formula; space group; functional; result
tetragonal MnFe₂Co; I4/mmm, no. 139; r2SCAN; "shear modulus 86 GPa; Young's modulus (Y) 217 GPa"
rhombohedral Cs₃Cr₂I₉; R3̄c, no. 167; r2SCAN+U+rVV10 shifted to the HSE06 gap; "refractive index for 589 nm light polarised normal to the c axis 2.84; c-axis refractive index at 589 nm 2.66"